- WRh₂ [I4/mmm]: hybrid DFT (HSE06) cell volume V 85.43 Å³, number of formula units Z 2
- Ti₈In [I4/mmm]: hybrid DFT (HSE06) cell volume V (18 atoms) 317.6 Å³, volume per atom 17.65 Å³
- SrSn₂O₅ [Pbam]: DFT (r2SCAN) cell volume V 447.0 Å³, number of atoms in the cell 32, volume per atom 13.97 Å³
- α-quartz GeO₂: RPBE cell volume V 136.3 Å³, number of formula units Z 3
- Zn3Sb2 [Pn-3m]: DFT (PBEsol) cell volume V (10 atoms) 241.8 Å³
- InAl2GaTeSe3 [Cm]: rVV10 cell volume V 457.5 Å³, number of formula units Z 2, volume per atom 28.59 Å³
- CS2 [Pbcn]: CHGNet 0.3.0+D3(BJ) (machine-learned potential) (remark: doubtful: it relaxed to a cell whose proportions differ from the given one's by over 8%) cell volume V 346.2 Å³, number of atoms in the cell 12
- Sn2OBr2 [C2/m]: r2SCAN+rVV10 cell volume V 588.8 Å³, number of formula units Z 4
- Ni2PSe [P-6m2]: DFT (PBE) cell volume V (Z = 1) 56.52 Å³
- CaMgAl₂ [Fm3̄m]: SevenNet-l3i5 (machine-learned potential) cell volume V (16 atoms) 344.6 Å³
- Pr₅Ru₁₉P₁₂ [P6̄2m]: DFT (r2SCAN) cell volume V 550.1 Å³, number of atoms in the cell 36
- NaI [Fm-3m]: DFT (PBEsol) cell volume V (Z = 4) 263.3 Å³
- fluorite-type NiSi₂: DFT (PBE) cell volume V (Z = 4) 161.7 Å³
- Ca₄IrIn [F4̄3m]: DFT (r2SCAN) cell volume V 2789 Å³, number of formula units Z 16, volume per atom 29.05 Å³
- ZrNb2Si3Ge3 [C2]: DFT (PBEsol) cell volume V 282.1 Å³, number of atoms in the cell 18, volume per atom 15.67 Å³
- Ti3Ru4Si [Im-3m]: DFT (r2SCAN) cell volume V 220.8 Å³, number of atoms in the cell 16